With DFT-HSE06, we obtain for NiPd3In8 [Pm-3m] a unit-cell volume (Z = 1) of 255.7 Å³ and a volume per atom of 21.30 Å³.